Simulation summary

When LaSnTe [I4/mmm] is calculated with r2SCAN+rVV10, the field gradient Vzz (La) is 3.96 ×10²¹ V/m², the field gradient's asymmetry (La) is 0.00, the quadrupole coupling size (La) is 19.7 MHz, the highest NQR line (La) is 4.23 MHz, the field gradient Vzz (Sn) is -23.2 ×10²¹ V/m² and the field gradient's asymmetry (Sn) is 0.49. We ran r2SCAN on SrZnAs₂ [I4/mmm] and found that its field gradient Vzz (Sr) is -0.55 ×10²¹ V/m², its field gradient's asymmetry (Sr) is 0.00, its quadrupole coupling size (Sr) is 4.07 MHz, its highest NQR line (Sr) is 0.679 MHz, its field gradient Vzz (Zn) is -0.98 ×10²¹ V/m² and its field gradient's asymmetry (Zn) is 0.00.